{"compound": "Y6Ge3Se2S", "space_group": "C2/m", "method": "r²SCAN", "unscreened plasma energy of free electrons [eV]": 2.09, "least unscreened plasma energy over polarisations [eV]": 1.87, "lowest plasmon [eV]": 15.74, "sunlight absorbed by an opaque piece [%]": 62, "daylight through a 10 nm film [%]": 44, "width of hyperbolic range [eV]": 0.00}
{"compound": "RbTl3I4", "space_group": "Cmmm", "method": "DSH", "computed widest gap near the Fermi level [eV]": 3.377, "computed gap between filled and empty levels [eV]": 3.377}